Calculated properties

Q: What does r²SCAN+rVV10 give for K2Pu2VS6 [C2/m]?
A: The magnetisation is 0.45 T and the spin polarisation at Fermi level is 100 %.

Task: estimate the r²SCAN+rVV10 result for the tetragonal MgF2 (100)/cubic CaTe (100) interface.
Answer: work of separation 0.755 J/m², shortest distance across 2.26 Å and interface dipole 0.407 eV

Task: estimate the r2SCAN meta-GGA result for NaBa4Al2B8O18Cl3 [P42nm].
Answer: electron effective mass 0.60 electron masses

Task: estimate the r2SCAN meta-GGA result for BiMg2O4 [C2/m].
Answer: bulk modulus 116 GPa

Q: What does r²SCAN+rVV10 give for Cr3Sn [Pm-3n]?
A: The density of states within about 0.4 eV of the Fermi level is 0.886 states/eV per atom.

Q: What does r²SCAN+U give for TlAg2CrF8 [P2/m]?
A: The sizes of spin moments (with spin-orbit coupling, Cr) is 2.38 μB.

Q: What does r²SCAN+rVV10 give for Mg2Sn2AsP3 [C2] (300 K)?
A: The lattice thermal conductivity (a) is 16 W/(m K), the lattice thermal conductivity (b) is 13 W/(m K) and the lattice thermal conductivity (c) is 14 W/(m K).

Task: estimate the r2SCAN meta-GGA result for TaFeCoIn [F-43m].
Answer: states at Fermi level with spin-orbit coupling 0.35 per eV per atom

Task: estimate the CHGNet 0.3.0 (machine-learned potential) result for Ca2Co4B4ON [Cmmm].
Answer: lowest optical phonon at the zone centre (negative if imaginary) -108.2 cm⁻¹

Task: estimate the r²SCAN+rVV10 result for amorphous As29Ge15S46Te10 (remark: a learned potential made the glass).
Answer: harmonic heat capacity (100 K) 0.241 J/(g K), harmonic heat capacity (150 K) 0.304 J/(g K), harmonic heat capacity (200 K) 0.342 J/(g K), harmonic heat capacity (250 K) 0.364 J/(g K), harmonic heat capacity (300 K) 0.378 J/(g K) and harmonic heat capacity (400 K) 0.393 J/(g K)

Task: estimate the r²SCAN+D3(BJ)-ATM result for Li2GaRhO4 [P2/m].
Answer: hole mass (harmonic mean over directions) 1.994 m_e

Q: What does DFT-LDA give for K2TiBr4I2 [C2/m]?
A: The hole mass (harmonic mean over directions) is 0.726 m_e.

Q: What does r²SCAN+D4 give for PtTe4 [R-3m]?
A: The volume is 27 Å³ per atom.

Q: What does r²SCAN with HSE06 band edges give for bromine replacing sulfur (Br_{S}) in KNbS2 [P63/mmc]?
A: The emission width at 300 K (hole capture at charge 0) is 0.26 eV.

Q: What does r²SCAN+rVV10 give for the (11-1) surface of CdSnSbP [Cc] (ending in half a plane of Sb over Sn, Sb and Sn, from the bulk band edges)?
A: The surface ionization energy is 4.5 eV.

Task: estimate the DFT (PBEsol) result for the neutral hafnium self-interstitial (Hf_{i}) in HfTi3N [Pmn21] (relative to the pure elements, supercell of 30 atoms).
Answer: formation energy 3.2 eV

Task: estimate the DFT (PBEsol) result for Ba2SH2 [P-3m1].
Answer: computed band gap 1.9 eV

Task: estimate the r²SCAN+U result for GeVF4 [Pmn21].
Answer: effective density of valence states at 300 K 7.2e+20 per cm³, distance to the next valence band of its spin 0.00 eV and distance to the valence top of the other spin 2.33 eV

Q: What does r²SCAN+rVV10 give for a neutral hafnium vacancy (V_{Hf}) in CdI2-type HfS2 (hafnium-rich environment)?
A: The change of net moment is 0.0 μB.

Q: What does HSE06 hybrid DFT give for La4N2TeSe2 [C2/m]?
A: The computed band gap is 1.6 eV.

Task: estimate the r²SCAN with spin–orbit coupling result for K5AgO2Se [P4/mmm].
Answer: valence spin splitting 0.00 meV, valence spin splitting coefficient α 0.00 eV Å, conduction spin splitting 0.00 meV and conduction spin splitting coefficient α 0.00 eV Å

Q: What does r²SCAN+rVV10 with HSE06 band edges give for Mn on Sn's site in Sr2SnS4 [Ama2] (remark: further charges may be stable)?
A: The transition level above valence band (+1/0) is 1.36 eV, the transition level below conduction band (+1/0) is 2.25 eV, the transition level above valence band (0/-1) is 1.75 eV, the transition level below conduction band (0/-1) is 1.86 eV, the transition level above valence band (-1/-2) is 2.10 eV and the transition level below conduction band (-1/-2) is 1.50 eV.

Q: What does r²SCAN+rVV10 give for Zn2PaI8 [C2/m]?
A: The electron density of states mass is 16 m_e, the effective density of conduction states at 300 K is 1.6e+21 per cm³, the distance to the next conduction band of its spin is 0.03 eV, the hole density of states mass is 16 m_e, the effective density of valence states at 300 K is 1.6e+21 per cm³ and the distance to the next valence band of its spin is 1.27 eV.

Task: estimate the r²SCAN+rVV10 result for Tl3Y2PuS6 [C2/m].
Answer: mean Bader charge (Tl) 0.61 e, mean Bader charge (Y) 2.01 e, mean Bader charge (Pu) 1.81 e and mean Bader charge (S) -1.28 e